V3AlN [Cmcm, orthorhombic] | r2SCAN meta-GGA | unit cell volume (Z = 4) 238.4 Å³ | volume per atom 11.92 Å³
LaAgTe2 [P-421m, tetragonal] | MACE-MPA-0+D3(BJ) (machine-learned potential) | volume of the conventional unit cell 252.4 Å³ | number of atoms in the cell 8
Ag2CdSnS3Se [Cm] | HSE06 hybrid DFT | volume of the unit cell (16 atoms) 409.0 Å³
RuW3Ni2Ag2Al8 [Fmmm, orthorhombic] | MACE-MPA-0 (machine-learned potential) | conventional cell volume (Z = 4) 925.6 Å³
Nb3Ni2Si3Ge [Cm, monoclinic] | r2SCAN meta-GGA | cell volume (18 atoms) 255.3 Å³
ScBN2 [R3m, rhombohedral] | GGA-PBEsol | cell volume (hexagonal axes, Z = 3) 117.7 Å³ | volume per atom 9.811 Å³
SrAl2HfO6 [P4/mmm, tetragonal] | MACE-MPA-0 (machine-learned potential) | conventional cell volume (10 atoms) 102.9 Å³
GaAlP2 [R3m] | GFN1-xTB (tight binding) | volume of the conventional unit cell (hexagonal axes, 12 atoms) 262.9 Å³
LaSc2Al3N6 [P3m1, trigonal] | GGA-PBEsol | unit-cell volume 127.3 Å³ | number of atoms in the cell 12
Pt3PdS8 [R-3m, rhombohedral] | r2SCAN+D3(BJ) | cell volume (hexagonal axes, 36 atoms) 705.5 Å³
La3Mn2Sb3O14 [R-3m] | GGA-PBEsol | conventional cell volume (hexagonal axes, Z = 3) 873.0 Å³
Cs2Ag2TiTe4 [C222, orthorhombic] | r2SCAN meta-GGA | unit cell volume (18 atoms) 657.4 Å³